First-principles data

Task: estimate the DFT-PBEsol result for FeIr4Zn (P4/mmm) (remark: not the ground state).
Answer: volume of the unit cell 80.72 Å³, number of atoms in the cell 6 and volume per atom 13.45 Å³

Task: estimate the DFT-r2SCAN result for MnTi4Se8 (C2/m).
Answer: volume of the unit cell 559.8 Å³ and number of formula units Z 2

Task: estimate the DFT-r2SCAN result for MgAuZn2 (I-4m2).
Answer: volume of the unit cell 127.1 Å³, number of formula units Z 2 and volume per atom 15.89 Å³

Task: estimate the rigid-ion Morse (force field) result for zinc chromite (ZnCr2O4) (I41/amd) (remark: doubtful).
Answer: volume of the unit cell (28 atoms) 292.3 Å³ and volume per atom 10.44 Å³

Task: estimate the r2SCAN+D3(BJ) result for body-centered cubic elemental rubidium.
Answer: volume of the unit cell (2 atoms) 184.7 Å³

Task: estimate the SevenNet-l3i5+D3(BJ) (machine-learned potential) result for Sr2ScTaO6 (P4/mmm).
Answer: volume of the unit cell 134.2 Å³ and number of formula units Z 1

Q: What does r2SCAN+rVV10 give for FrK2Br3 (P-3m1)?
A: The volume of the unit cell is 236.2 Å³, the number of atoms in the cell is 6 and the volume per atom is 39.37 Å³.

Task: estimate the r2SCAN+D3(BJ)-ATM result for Li2CaBr4 (C2/m).
Answer: volume of the unit cell 389.7 Å³ and number of formula units Z 2

Q: What does optB88-vdW give for Al4NP3 (R3m)?
A: The volume of the unit cell (hexagonal axes) is 434.6 Å³, the number of formula units Z is 3 and the volume per atom is 18.11 Å³.

Q: What does DFT-PBEsol give for BaZnGeSi2 (I-4m2)?
A: The volume of the unit cell (Z = 2) is 206.1 Å³.

Task: estimate the DFT-r2SCAN result for YSc3AlN5 (Cm).
Answer: volume of the unit cell 231.1 Å³ and number of atoms in the cell 20

Task: estimate the DFT-HSE06 result for SrCd2AgZn (Fmm2).
Answer: volume of the unit cell 497.3 Å³ and number of atoms in the cell 20

Q: What does DFT-r2SCAN give for wurtzite lithium fluoride (P63mc)?
A: The volume of the unit cell is 39.36 Å³, the number of atoms in the cell is 4 and the volume per atom is 9.840 Å³.

Task: estimate the PET-OMat-S (machine-learned potential) result for MoNi2Si3 (Pmc21).
Answer: volume of the unit cell 156.1 Å³ and number of formula units Z 2

Task: estimate the r2SCAN+rVV10 result for Cs2TaBr5Cl (I4mm).
Answer: volume of the unit cell 602.6 Å³ and number of atoms in the cell 18

Task: estimate the r2SCAN+rVV10 result for Rb3Pu3TaSe8 (R-3m).
Answer: volume of the unit cell (hexagonal axes) 1444 Å³ and number of atoms in the cell 45